Simulation summary

1. V₅MnFe₄ (#123): PBEsol+DMFT electronic specific heat coefficient 94.90 mJ/(mol K²)
2. TiW (Cmmm): PBEsol+DMFT electronic specific heat coefficient 8.038 mJ/(mol K²)
3. Os4FeGa5 (P4/mmm): PBEsol+DMFT electronic specific heat coefficient 28.74 mJ/(mol K²)
4. Nb₂C (#164): PBEsol+DMFT electronic specific heat coefficient 3.039 mJ/(mol K²) [observed: Nb2C (orthorhombic): Sommerfeld coefficient 0.84 mJ/(mol K²) (low-temperature specific heat)]
5. Zr₃Mo₂ (#166), at the lattice parameters of Ti₃Mo₂: PBEsol+DMFT electronic specific heat coefficient 12.730 mJ/(mol K²)
6. TiCrRu₅Ir (#38), 4 GPa: PBEsol+DMFT electronic specific heat coefficient 21.888 mJ/(mol K²)
7. VZr₂Se₃S₃ (#1): PBEsol+DMFT electronic specific heat coefficient 41.724 mJ/(mol K²)
8. Ti₃Co₅Al₂(1 1 0) surface (#123), thickness t = 4.1 Å: PBEsol+DMFT electronic specific heat coefficient 24.68 mJ/(mol K²)